Calculated properties

formula & symmetry & case & method & remark & result & experimental value \\
\hline
Co$_2$O$_4$Rb$_5$ & P$\bar{1}$, triclinic & - & r²SCAN & - & elastic constant C$_{11}$ 43.5 GPa; elastic constant C$_{12}$ 25.6 GPa; elastic constant C$_{13}$ 27.6 GPa; elastic constant C$_{22}$ 47.3 GPa; elastic constant C$_{23}$ 14.0 GPa; elastic constant C$_{33}$ 36.9 GPa & - \\
wurtzite GaN & P6$_3$mc, hexagonal & pair made of fluorine on the nitrogen site and germanium on the gallium site & HSE06 & - & transition level (3+/+) above E$_v$ 1.46 eV; transition level (3+/+) below E$_c$ 1.74 eV & - \\
Al$_2$Sc$_9$Zr & P4/mmm, tetragonal & gallium on the aluminum site, 1 in every 4 substituted & PET-MAD-S 1.6 (machine-learned potential) & - & substitution energy -0.4 eV & - \\
K$_8$PoSb$_2$ & Immm, orthorhombic & - & r2SCAN+rVV10 & - & number of electrons in occupied 6p states per Po atom 5.3; VBM-referenced center of mass of the occupied Po 6p partial DOS -1.91 eV & - \\
CuLaP$_2$Zn & P3m1, trigonal & - & HSE06 & - & calculated smallest valence-to-conduction band separation at the same k-point 1.34 eV; calculated E$_g$ (with SOC) 0.48 eV & - \\
YIr2P & I41/amd & - & r²SCAN & - & orbital-resolved DOS at E$_F$ for Y 4d (eV⁻¹ per Y atom) 0.52; orbital-resolved DOS at E$_F$ for Ir 5d (eV⁻¹ per Ir atom) 0.37; orbital-resolved DOS at E$_F$ for P 3p (eV⁻¹ per P atom) 0.21 & - \\
Ge$_3$Se$_7$ & C2, monoclinic & - & r2SCAN+rVV10 & - & mass per unit volume 4.66 g/cm^3; E$_{hull}$ (compound itself excluded from the hull) 9 meV/atom; energy of cohesion 3.37 eV atom⁻¹ & Ge0.30Se0.70 (alloy, amorphous): density 4.34 g/cm³ \\
Co$_2$Fe$_8$Ga & C2/m, monoclinic & - & r²SCAN & - & elastic constant C$_{11}$ 246 GPa; elastic constant C$_{12}$ 134 GPa; elastic constant C$_{13}$ 139 GPa; elastic constant C$_{22}$ 244 GPa; elastic constant C$_{23}$ 140 GPa; elastic constant C$_{33}$ 257 GPa & - \\
(100) AsIn$_3$SSe$_2$ surface & Pmn2$_1$, orthorhombic & t$_{film}$ = 10.3 Å & HSE06 & - & surface electron affinity (EA) 4.2 eV & - \\
AgNb3O8 & Ibam & interstitial O, in equilibrium with the phases into which the crystal would decompose & r2SCAN with HSE06 band edges & further charges may be stable & defect formation energy at mid-gap 1.91 eV & - \\
Zr2Ge & P-62m & (10-10) surface, 19.2 Å film & r²SCAN & - & E$_{surf}$ 2.0 J m-2 & - \\
MnV5Te6 & P-31m & - & r2SCAN+rVV10 & - & ΔE$_f$ -0.6 eV atom⁻¹ & - \\
AuBrI$_2$Rb$_4$ & P2/m, monoclinic & - & r2SCAN+rVV10 & - & electron mass parallel to the b-axis 0.42 mₑ; electron effective mass along a direction 16° from [001] 1.1 mₑ; effective mass of conduction electrons along a direction inclined 16° to the reciprocal lattice vector a* 5.0 mₑ & - \\
F$_6$MgTl$_2$Zn & Fm$\bar{3}$m, cubic & - & r²SCAN & - & ε$_s$ 16 & - \\
AgHf$_2$In & P4/mmm, tetragonal & - & r²SCAN & - & average volume of hafnium atoms by Bader partitioning 17.5 Å3; average volume of silver atoms by Bader partitioning 22.1 Å3; average volume of indium atoms by Bader partitioning 24.0 Å3 & - \\
(111) double perovskite Ba$_2$CaIrO$_6$ surface & - & terminated by a half-occupied layer of Ca, with Ba beneath, from the bulk band edges & r²SCAN & - & surface electron affinity (EA) 2.2 eV & - \\